First-principles data

Within r2SCAN+rVV10, CeLaPt2Sb2 (P3m1, trigonal) is found to have a hull distance of 6 meV atom⁻¹, a cohesive energy Ec of 5.67 eV per atom, a density of states at the Fermi level of 0.16 per eV per atom, a bare Sommerfeld coefficient of 2.28 mJ/(mol K²), a mass per unit volume of 10.21 g/cm3 and a heat of formation with spin-orbit effects included of -1.250 eV per atom.
Within r2SCAN, Cu3Ni7 (C2/m, monoclinic) is found to have a hull distance of 55 meV atom⁻¹, a cohesive energy Ec of 4.37 eV per atom, a density of states at the Fermi level of 0.78 per eV per atom, a bare Sommerfeld coefficient of 18.4 mJ/(mol K²) and a mass per unit volume of 9.30 g/cm3.
GaY8Zn2 (C2/m, monoclinic) was studied in r2SCAN, where its hull distance equals 56 meV atom⁻¹, its cohesive energy Ec equals 3.76 eV per atom, its density of states at the Fermi level equals 0.73 per eV per atom, its bare Sommerfeld coefficient equals 18.8 mJ/(mol K²) and its mass per unit volume equals 5.02 g/cm3.
Within r2SCAN, NaYB12 (Fm-3m) is found to have a hull distance of 0.0 meV atom⁻¹, a cohesive energy Ec of 6.03 eV per atom, a density of states at the Fermi level of 0.04 per eV per atom, a bare Sommerfeld coefficient of 1.4 mJ/(mol K²) and a mass per unit volume of 2.87 g/cm3.